Crystal & Symmetry & Functional & Remark & Result \\
\hline
Na$_2$Ti$_6$O$_{13}$ & #12 & hybrid DFT (HSE06) & - & cell volume (Z = 2) 509.0 Å³ \\
Ag$_2$TeCl$_6$ & #148 & r2SCAN+D3(BJ) & - & cell volume (hexagonal axes, Z = 3) 673.7 Å³; volume per atom 24.95 Å³ \\
WSSe & #164 & PBE+D3(BJ) & - & cell volume 222.8 Å³; number of atoms in the cell 12; volume per atom 18.56 Å³ \\
InGa$_{14}$Sb$_3$As$_{12}$ & #82 & r2SCAN+rVV10 & - & cell volume (Z = 2) 1438 Å³; volume per atom 23.96 Å³ \\
orthorhombic Cu$_2$GeSe$_3$ & - & vdW-DF2 & - & cell volume 298.3 Å³; number of formula units Z 2; volume per atom 24.86 Å³ \\
La12Ni6Te & Im-3 & DFT (r2SCAN) & - & cell volume 1087 Å³; number of atoms in the cell 38 \\
Ba$_8$ScHf$_3$Ta$_4$O$_{24}$ & #123 & DFT (r2SCAN) & - & cell volume 564.0 Å³; number of formula units Z 1 \\
La2InBi4 & P-4m2 & r2SCAN+rVV10 & - & cell volume 228.9 Å³; number of formula units Z 1; volume per atom 32.70 Å³ \\
NaBO$_2$ & #14 & DFT-PBEsol & - & cell volume (Z = 4) 211.3 Å³ \\
CrB-type NbB & #63 & MS2 & - & cell volume (8 atoms) 90.56 Å³ \\
Cu2Be3Se4 & C2 & DFT (r2SCAN) & - & cell volume 310.9 Å³; number of formula units Z 2 \\
Cs$_4$Li$_4$PoTe$_3$ & #107 & r2SCAN+rVV10 & - & cell volume (24 atoms) 842.8 Å³ \\
wurtzite AlAs & P63mc & DFT-PBE & - & cell volume 94.16 Å³; number of atoms in the cell 4 \\
Li2CdSnTe2Se2 & Fmm2 & DFT (LDA) & - & cell volume 884.7 Å³; number of formula units Z 4 \\
Pt$_3$P$_2$ & #115 & hybrid DFT (HSE06) & - & cell volume 77.19 Å³; number of atoms in the cell 5 \\
Fe$_3$Co$_2$ & #15 & DFT-PBEsol & - & cell volume 196.7 Å³; number of formula units Z 4 \\
InSb-I & - & PET-OMAD-S (machine-learned potential) & - & cell volume (Z = 4) 276.8 Å³ \\
Ta2RhAl5 & P4/mmm & optB86b-vdW & - & cell volume (Z = 1) 125.7 Å³ \\
Tl & P63/mmc & DFT-PBEsol & - & cell volume (2 atoms) 56.85 Å³; volume per atom 28.42 Å³ \\
Cd$_2$ZnS$_3$ & #186 & PET-MAD-S 1.6 (machine-learned potential) & - & cell volume (12 atoms) 280.5 Å³ \\
VFe8Zn3O16 & P-4m2 & PBE+U & - & cell volume (Z = 1) 312.5 Å³; volume per atom 11.16 Å³ \\
K$_3$Cd$_2$F$_7$ & #36 & DFT (r2SCAN) & - & cell volume (48 atoms) 826.1 Å³; volume per atom 17.21 Å³ \\
UNiPt$_4$ & #216 & DFT-PBEsol & - & cell volume (24 atoms) 396.0 Å³; volume per atom 16.50 Å³ \\
KAgMnCl6 & P312 & DFT (r2SCAN) & - & cell volume (9 atoms) 251.7 Å³ \\
Pt2Si & P63/mmc & MACE-MPA-0 (machine-learned potential) & doubtful: it relaxed to a cell whose proportions differ from the given one's by over 8% & cell volume 89.87 Å³; number of formula units Z 2 \\
TaV3Ga2C2 & P3m1 & OFR2 & - & cell volume 98.63 Å³; number of atoms in the cell 8 \\
Au2Cu2SnBi & I4mm & r2SCAN+rVV10 & - & cell volume 226.2 Å³; number of formula units Z 2 \\
TaCoGe & #216 & DFT (r2SCAN) & - & cell volume 181.7 Å³; number of atoms in the cell 12; volume per atom 15.14 Å³ \\
Ba$_3$As & #12 & r2SCAN+rVV10 & - & cell volume (Z = 4) 878.1 Å³ \\
Mg2TeSe5 & C2/c & MACE-MPA-0 (machine-learned potential) & - & cell volume (32 atoms) 846.4 Å³; volume per atom 26.45 Å³ \\
RuCuAl & I4mm & DFT-PBE & - & cell volume (Z = 2) 79.86 Å³ \\
MgTl$_2$HfTe$_4$ & #132 & TM & - & cell volume 487.1 Å³; number of formula units Z 2; volume per atom 30.44 Å³ \\